Calculated properties

rhombohedral Sc2ZnGeO6 (R3)
functional: vdW-DF3-opt1
mean electron effective mass: 0.50 electron masses

orthorhombic TaW3Cu2 (Cmmm)
functional: PBEsol
formation energy: 0.21 eV per atom

CsCeSeS (P-6m2)
functional: r²SCAN+rVV10
calculated least direct gap: 0.80 eV

HfO2-TiO2-La2O3 glass (molar ratio 70.7:20.7:8.7)
functional: r²SCAN+rVV10
remark: a learned potential made the glass
Cahill-Pohl minimum thermal conductivity at 300 K: 0.89 W/(m K)
Cahill-Pohl minimum thermal conductivity at high temperature: 0.98 W/(m K)
longitudinal speed of sound: 4.75 km/s
transverse speed of sound: 2.47 km/s